Simulation summary

| compound | space group | method | net moment [μB per atom] |
|---|---|---|---|
| ordered Cs2Sn0.5Si0.5P2 | C2 | r2SCAN+rVV10 | 0.00 |